First-principles data

With r²SCAN+rVV10, we obtain for TaPt2Al5 [I4/mmm] a cell volume V (16 atoms) of 242.9 Å³.